Simulation summary

monoclinic Fe3GeC (No. 15)
functional: DFT (r2SCAN)
DOS(E_F): 0.22 per eV per atom

Y2ON (R-3m)
functional: DFT (r2SCAN)
shear modulus: 111 GPa
Young's modulus: 272 GPa

BaSr2Sb2 (P-3m1), electrons
functional: r²SCAN + SOC
300 K Seebeck coefficient when doped to 1e+18 carriers per cubic centimeter: -535 μV/K
300 K Seebeck coefficient when doped to 1e+19 carriers per cubic centimeter: -338 μV/K
300 K Seebeck coefficient when doped to 1e+20 carriers per cubic centimeter: -158 μV/K
300 K Seebeck coefficient when doped to 1e+21 carriers per cubic centimeter: -54 μV/K

rhombohedral InCmO3 (No. 161)
functional: DFT (r2SCAN)
largest local moment: 6.37 μB
magnetization: 0.00 T
energy change from FM to the most stable non-FM ordering: -5 meV per magnetic atom

orthorhombic SO2 (No. 19)
functional: HSE06+D3
lowest optical phonon frequency at Γ (imaginary shown as negative): 45.14 1/cm

Au3Ag2In (P-6m2), +2.25% shear strain between [11-20] and [0001]
functional: DFT (r2SCAN)
lowest optical phonon frequency at Γ (imaginary shown as negative): 28.55 1/cm

monoclinic CdAc2N2Br2 (No. 12)
functional: r²SCAN+rVV10
mean Bader basin volume V_Bader of Cd: 21.1 Å^3
mean Bader basin volume V_Bader of Ac: 25.1 Å^3
mean Bader basin volume V_Bader of N: 16.9 Å^3
mean Bader basin volume V_Bader of Br: 35.2 Å^3

tetragonal NpAs2 (No. 129)
functional: DFT-LDA
magnetic moment: 0.96 μB per atom

orthorhombic AlRu2Y2 (No. 64)
functional: DFT (r2SCAN)
partial DOS of Y 4d states at E_F per eV and Y atom: 0.41
partial DOS of Ru 4d states at E_F per eV and Ru atom: 0.77
partial DOS of Al 3p states at E_F per eV and Al atom: 0.36

MgAl4 (I4/m)
functional: DFT (r2SCAN)
distance between nearest aluminum atoms: 2.84 Å
shortest Mg–Al bond length: 2.89 Å

monoclinic ZnP3O9 (No. 9)
functional: DFT (r2SCAN)
shear modulus: 29.0 GPa
Young's modulus: 70.2 GPa
Poisson coefficient: 0.21
crystallographic density D_x: 3.10 g cm⁻³
bulk modulus: 39.3 GPa
A^U: 0.45

orthorhombic IrSbS (No. 61), F-for-S substitution
functional: r²SCAN with HSE06 band edges
remark: further charges may be stable
transition level ε(+/0) measured from the VBM: 1.31 eV
transition level ε(+/0) measured down from the CBM: 0.77 eV